VPdAu2 (P21/m) by r²SCAN => electric field gradient Vzz at V 2.38 ×10²¹ V/m², electric field gradient asymmetry η at the vanadium nucleus 0.50, unsigned quadrupole coupling constant (QCC) of V 2.99 MHz, frequency of the uppermost V NQR line 0.625 MHz, electric field gradient Vzz at Pd -3.38 ×10²¹ V/m², electric field gradient asymmetry η at the palladium nucleus 0.67
Ag2O3 (Fdd2) by r²SCAN => electron polaron coupling constant α 0.156, polaron binding energy E_pol (electron) 9.8 meV, electron effective mass including polaronic renormalisation 0.94 m_e, average LO phonon energy 62 meV
BiGaO3 (R-3) by rVV10 (remark: doubtful: it relaxed to a cell whose proportions differ from the given one's by over 8%) => conduction-band effective mass 0.96 m_e
Ru2Si on InAs(110) by r²SCAN => γ_int 1.12 J m-2
Ta2Ru3Sn2 (R3m), positive charge carriers (holes) by r2SCAN with spin–orbit coupling (remark: The undoped crystal's own electrons and holes change the coefficient by 10 μV/K or more up to 10¹⁹ per cm³ at 600 K and up to 10¹⁹ at 900 K, and the second set's often at heavier doping and lower temperature too. Those values hang on the gap, and on giving electrons and holes the same relaxation time. HSE06 gives these bands a gap of 0.84 eV) => thermopower at 900 K for a doping level of 1e+18 cm⁻³ 6 uV/K, thermopower at 900 K for a doping level of 1e+19 cm⁻³ 187 uV/K, thermopower at 900 K for a doping level of 1e+20 cm⁻³ 300 uV/K, thermopower at 900 K for a doping level of 1e+21 cm⁻³ 130 uV/K
AgBe3AlTe5 (P1) by r2SCAN+rVV10 => volumetric mass density 5.26 g/cm³, E_hull (compound itself excluded from the hull) 27 meV/atom, cohesive energy per atom 3.52 eV/atom
Y12Ni6Sb (Im-3), 121Sb Mössbauer spectroscopy by r²SCAN => isomer shift at Sb nuclei (InSb standard) 1.56 mm/s, antimony nuclear quadrupole coupling e²Qq 0.00 mm/s
Ag3InHfTe4 (P-43m) by r2SCAN+rVV10 => ΔEf -0.3 eV/atom
β-Ag2Te (P21/c) by r2SCAN with spin–orbit coupling (remark: The undoped crystal's own electrons and holes change the coefficient by 10 μV/K or more up to 10²⁰ per cm³ at 300 K, up to 10²⁰ at 600 K and up to 10²⁰ at 900 K, and the second set's often at heavier doping and lower temperature too. Those values hang on the overlap, and on giving electrons and holes the same relaxation time. r2SCAN can close a real gap. HSE06 gives these bands a gap of 0.03 eV) => undoped Seebeck coefficient at 300 K in the density-of-states scattering model -68 uV/K, undoped Seebeck coefficient at 600 K in the density-of-states scattering model -56 uV/K, undoped Seebeck coefficient at 900 K in the density-of-states scattering model -50 uV/K
MnNi3 (P63/mmc) by r²SCAN => volume scaling exponent of the magnetic moment 0.69, bulk modulus (K) 176 GPa
NaBe4NbO7 (P63mc), neutral niobium vacancy (V(Nb)), Nb-rich by r²SCAN => defect formation enthalpy ΔHf 17.3 eV
HfZr5In3 (P63/mcm) by r²SCAN => ΔEf -0.3 eV/atom